At the WC level, LaP₄Sc₃ (Pm-3m) (remark: doubtful: it includes the strain energy of another functional's geometry) shows an excess enthalpy over a mechanical mixture of Fm-3m LaP and Fm-3m ScP of 160.5 meV atom⁻¹.
According to GGA-PBEsol, La₃P₄Sc (Pm-3m) (remark: doubtful: the cell and its end members may not have kept one structure) has an excess enthalpy over a mechanical mixture of Fm-3m LaP and Fm-3m ScP of 124.0 meV atom⁻¹.